With r2SCAN+U, we obtain for monoclinic Ba2YCoO5 (P21/c) a theoretical lowest direct bandgap of 1.96 eV.